| Compound | Space group | Case | Theory | Result |
|---|---|---|---|---|
| AlB2-type chromium diboride | - | applied [1-100]–[11-20] shear of +0.75% | DFT (PBEsol) | frequency of the lowest Γ-point optical mode (negative values denote imaginary frequencies) 424.5 cm^-1 |
| Au5Pd intermetallic | R32 | - | DFT (r2SCAN) | frequency of the lowest Γ-point optical mode (negative values denote imaginary frequencies) 39.50 cm^-1 |
| Pt2CuAl intermetallic | Cmmm | - | DFT-LDA | frequency of the lowest Γ-point optical mode (negative values denote imaginary frequencies) -30.33 cm^-1 |
| wolframite-type ScNbO4 | P2/c | +1% biaxial strain in the (001) plane | DFT (r2SCAN) | frequency of the lowest Γ-point optical mode (negative values denote imaginary frequencies) 137.3 cm^-1; average high-frequency dielectric constant 4.966; directionally averaged long-wavelength refractive index 2.228 |
| YCoSn2 intermetallic | Cmcm | - | DFT (PBEsol) | frequency of the lowest Γ-point optical mode (negative values denote imaginary frequencies) 73.30 cm^-1 |
| tin bismuth telluride (Sn4BiTe5) | I4/m | - | PET-MAD-S 1.6 (machine-learned potential) | frequency of the lowest Γ-point optical mode (negative values denote imaginary frequencies) 18.16 cm^-1 |
| Ni4Au2Ag3 intermetallic | C2/m | - | EAM (force field) | frequency of the lowest Γ-point optical mode (negative values denote imaginary frequencies) 58.03 cm^-1 |
| MgCdZn2O4 | Cmmm | +2.25% shear strain between [010] and [001] | SevenNet-0 (machine-learned potential) | frequency of the lowest Γ-point optical mode (negative values denote imaginary frequencies) 24.87 cm^-1 |